Calculated properties

[DFT-r2SCAN] yttrium scandium magnesium carbide (Y2ScMgC) [No. 123]: resistivity times mean free path along worst axis = 32.1 ×10⁻¹⁶ Ω m², spin polarisation of current = -16 %
[r2SCAN+rVV10 shifted to the HSE06 gap] CH6N2OS [No. 14]: refractive index at long wavelengths = 1.74, electronic permittivity = 3.04, refractive index at 589 nm = 1.78, birefringence at long wavelengths = 0.145, birefringence at 589 nm = 0.162, Abbe number = 30
[DFT-r2SCAN] Li4Mg2HgTl [P-4m2]: formation energy = -0.27 eV per atom
[DFT-r2SCAN] intermetallic Zn6Ga12Al [No. 148]: field gradient Vzz (Zn) = 2.44 ×10²¹ V/m², field gradient's asymmetry (Zn) = 0.67, quadrupole coupling size (Zn) = 7.20 MHz, highest NQR line (Zn) = 2.01 MHz, field gradient Vzz (Al) = 3.38 ×10²¹ V/m², field gradient's asymmetry (Al) = 0.00
[r2SCAN with spin–orbit coupling] barium aluminum silicide (BaAl2Si2) [No. 139], positive charge carriers (holes) (remark: The undoped crystal's own electrons and holes change the coefficient by 10 μV/K or more up to 10²¹ per cm³ at 300 K, up to 10²¹ at 600 K and up to 10²¹ at 900 K, and the second set's often at heavier doping and lower temperature too. Those values hang on the overlap, and on giving electrons and holes the same relaxation time. r2SCAN can close a real gap. HSE06 gives these bands no gap): Seebeck coefficient at 900 K (doping 1e+18 per cm³) = 3 μV/K, Seebeck coefficient at 900 K (doping 1e+19 per cm³) = 3 μV/K, Seebeck coefficient at 900 K (doping 1e+20 per cm³) = 3 μV/K, Seebeck coefficient at 900 K (doping 1e+21 per cm³) = 6 μV/K
[DFT-r2SCAN] yttrium zinc sulfide (Y4ZnS3) [No. 139]: nearest neighbours (Y–S) = 2.77 Å, nearest neighbours (Y–Zn) = 2.81 Å
[DFT-r2SCAN] CuFeS2 [I-42d]: largest spin moment within a sphere = 3.36 μB, mean spin splitting in the top 1 eV of filled states = 0.018 eV, mean spin splitting in the bottom 1 eV of empty states = 0.005 eV, best other order less best altermagnet = 66 meV per magnetic atom; vs measured: ordered moment 3.85 μB (for Fe)
[DFT-HSE06] barium palladium germanide (Ba2Pd2Ge) [No. 43]: theoretical band gap = 0.00 eV